At the r²SCAN level, tetragonal O₂Sc₂Sn [I4/mmm, tetragonal] (remark: metallic, and in good metals electrons carry most of the heat) shows a B/G ratio of 2.44, a longitudinal elastic wave velocity (vl) of 5.15 km s⁻¹, a shear sound velocity of 2.65 km s⁻¹, an average sound speed v_avg of 2.97 km s⁻¹, a Debye characteristic temperature of 343 K and a minimum phonon thermal conductivity of 0.88 W m⁻¹ K⁻¹.
According to r2SCAN+rVV10, Fm-3m HoAs(100) on Fm-3m Cu(111), fit 3 has an ideal work of separation (W_sep) of 1.89 J/m2, a minimum interfacial distance of 2.40 angstrom and a contact potential difference Φ(film) − Φ(substrate) of -0.925 eV.
According to GGA-PBEsol, cubic AuOPt₂Ti₃ [Fd3̄m, cubic] has a density of 12.44 g cm⁻³, an energy relative to the most stable decomposition products of 151 meV atom⁻¹ and a D(EF) of 0.50 per eV per atom.
According to r²SCAN, cubic N₄TiW₃ [Pm3̄m, cubic] has a density of 13.64 g cm⁻³, an energy of cohesion of 6.28 eV atom⁻¹ and a D(EF) of 0.58 per eV per atom.